DFT results

| Formula | Space group | Method | Result |
|---|---|---|---|
| aluminium tantalate | I-4m2 | MACE-MPA-0 (machine-learned potential) | unit cell volume 141.6 Å³; number of atoms in the cell 12; volume per atom 11.80 Å³ |
| RbIrSbO6 | P312 | DFT-r2SCAN | unit cell volume 151.9 Å³; number of formula units Z 1; volume per atom 16.88 Å³ |
| Ba6Ti3Te2O18 | Immm | DFT-r2SCAN | unit cell volume 811.4 Å³; number of atoms in the cell 58 |
| barium tin oxide | R-3c | MACE-MPA-0+D3(BJ) (machine-learned potential) | unit cell volume (hexagonal axes, 30 atoms) 431.1 Å³; volume per atom 14.37 Å³ |
| SrLaGaO4 | I4mm | DFT-r2SCAN | unit cell volume 186.3 Å³; number of formula units Z 2; volume per atom 13.31 Å³ |
| Na2BeGeSe3S | P1 | PET-MAD-S 1.6 (machine-learned potential) | unit cell volume (Z = 1) 185.6 Å³; volume per atom 23.20 Å³ |
| Ga4AlAs2Sb3 | Imm2 | DFT-HSE06 | unit cell volume 527.8 Å³; number of atoms in the cell 20; volume per atom 26.39 Å³ |
| Nb2CuAl | Pmmm | DFT-PBEsol | unit cell volume 61.80 Å³; number of atoms in the cell 4 |
| SrTe3 | P-42_1m | DFT-HSE06 | unit cell volume (Z = 2) 265.3 Å³ |
| TaRe2C | I4/mmm | DFT-r2SCAN | unit cell volume 105.5 Å³; number of atoms in the cell 8 |
| AlB2-type titanium diboride | - | DFT-PBEsol | unit cell volume 25.15 Å³; number of atoms in the cell 3 |
| Li8HfO6 | R-3 | PET-OMAD-S (machine-learned potential) | unit cell volume (hexagonal axes) 393.1 Å³; number of atoms in the cell 45 |
| LaSc2ZnN | P4/mmm | DFT-r2SCAN | unit cell volume 100.7 Å³; number of atoms in the cell 5 |
| Li2IrGa | F-43m | DFT-r2SCAN | unit cell volume 209.4 Å³; number of formula units Z 4; volume per atom 13.09 Å³ |
| TbSbTe | Pnma | DFT-r2SCAN | unit cell volume (12 atoms) 340.7 Å³; volume per atom 28.39 Å³ |
| ordered Ge2.5Si1.5C3 | Cm | DFT-PBEsol | unit cell volume 355.8 Å³; number of atoms in the cell 28; volume per atom 12.71 Å³ |
| LiZnSnSbO6 | Pnn2 | r2SCAN+rVV10 | unit cell volume 223.4 Å³; number of formula units Z 2; volume per atom 11.17 Å³ |
| ThBeSi | I4_1md | DFT-PBEsol | unit cell volume 223.3 Å³; number of formula units Z 4 |
| ScSbSeTe2 | Cm | PBE+D3(BJ) | unit cell volume (20 atoms) 532.0 Å³ |
| RbW2SbO8 | P2/c | r2SCAN+rVV10 | unit cell volume (Z = 2) 382.8 Å³; volume per atom 15.95 Å³ |
| GeBi2Te4 | I-4m2 | DFT-r2SCAN | unit cell volume 470.5 Å³; number of atoms in the cell 14 |
| copper cadmium tin selenide | Fmm2 | DFT-PBEsol | unit cell volume 770.8 Å³; number of formula units Z 4 |
| NaAcN2H2 | C2/m | PBE0 | unit cell volume (Z = 4) 325.0 Å³; volume per atom 13.54 Å³ |
| BaGaSiH | P3m1 | DFT-r2SCAN | unit cell volume (Z = 1) 83.04 Å³ |
| FeNi2Ge | Fm-3m | DFT-PBEsol | unit cell volume (Z = 4) 182.7 Å³; volume per atom 11.42 Å³ |
| LuMoN3 | Ama2 | rSCAN | unit cell volume (Z = 4) 280.6 Å³; volume per atom 14.03 Å³ |
| Li3CaMnN3 | R-3 | PET-OMat-S (machine-learned potential) | unit cell volume (hexagonal axes) 523.9 Å³; number of formula units Z 6 |
| LaCu2ZnHg | F222 | DFT-PBEsol | unit cell volume 377.7 Å³; number of atoms in the cell 20 |
| Ca2C12As | P-3m1 | DFT-r2SCAN | unit cell volume (Z = 1) 179.7 Å³ |
| TlBi2B5O12 | Pnma | HSE06+D3 | unit cell volume 948.8 Å³; number of formula units Z 4 |
| barium orthotitanate | P2_1/c | DFT-r2SCAN | unit cell volume (Z = 4) 504.0 Å³; volume per atom 18.00 Å³ |
| silver tetraiodozincate | I-4 | DFT (LDA) | unit cell volume 458.3 Å³; number of atoms in the cell 14 |